At the PBEsol level, Ba4SbTe2Cl [I4/mmm, No. 139] shows a reciprocal of the direction-averaged inverse hole effective mass of 0.308 m_e, a shear modulus (VRH average) of 16.61 GPa, an aggregate Young's modulus Y (VRH) of 41.81 GPa, an elastic stiffness coefficient c11 of 76.12 GPa and an elastic stiffness coefficient c12 of 8.05 GPa.